MACE-MPA-0 (machine-learned potential) run on tetragonal SrTa₂O₆ (space group No. 123) finished: cell volume (9 atoms) = 126.9 Å³
GGA-PBEsol run on ZnAl₂O₄ spinel finished: unit-cell volume (Z = 8) = 531.0 Å³
r²SCAN+D3(BJ) run on CdSn2ZnO4 (space group P4/nmm) finished: cell volume (16 atoms) = 242.7 Å³
GGA-PBEsol run on TiMoIr4Ag2 (space group P-4m2) finished: cell volume = 117.9 Å³, number of formula units Z = 1, volume per atom = 14.74 Å³